First-principles data

With DFT (r2SCAN), we obtain for orthorhombic Ni2Cu3Al in Cmmm, #65 a unit cell volume (Z = 2) of 136.0 Å³.
Calculations on Li3Ca2PaSe6 in C2/m with DFT (r2SCAN) yield a unit cell volume of 569.8 Å³, a number of formula units Z of 2 and a volume per atom of 23.74 Å³.
Calculations on cubic FeGa in Pm-3m, #221 with DFT (r2SCAN) yield a unit cell volume of 25.34 Å³ and a number of atoms in the cell of 2.
With hybrid DFT (HSE06), we obtain for orthorhombic SrCa2MoN4 in Pmn21, #31 a unit cell volume (16 atoms) of 279.1 Å³ and a volume per atom of 17.45 Å³.
With PBE+D3(BJ), we obtain for tetragonal PtCdSb3 in I4mm, #107 a unit cell volume of 228.3 Å³ and a number of atoms in the cell of 10.
With r2SCAN+rVV10, we obtain for La2Zr2O7 in Fd-3m a unit cell volume of 1255 Å³ and a number of formula units Z of 8.
Calculations on monoclinic WO(P2O7) in C2/m, #12 with r2SCAN+rVV10 yield a unit cell volume of 533.7 Å³, a number of formula units Z of 4 and a volume per atom of 12.13 Å³.
Calculations on double perovskite Cs2KInF6 with DFT-PBEsol yield a unit cell volume (40 atoms) of 784.1 Å³.
Calculations on tetragonal Hf2RhIn in P4/mmm, #123 with DFT (r2SCAN) yield a unit cell volume (4 atoms) of 77.28 Å³.
Calculations on bcc columbium with DFT-PBE yield a unit cell volume of 36.33 Å³ and a number of atoms in the cell of 2.
Calculations on cubic HfTiW4 in F-43m, #216 with DFT (r2SCAN) yield a unit cell volume of 423.1 Å³ and a number of formula units Z of 4.
Calculations on CoNi3Si8 in P4/mmm with MACE-MPA-0 (machine-learned potential) yield a unit cell volume of 159.7 Å³ and a number of atoms in the cell of 12.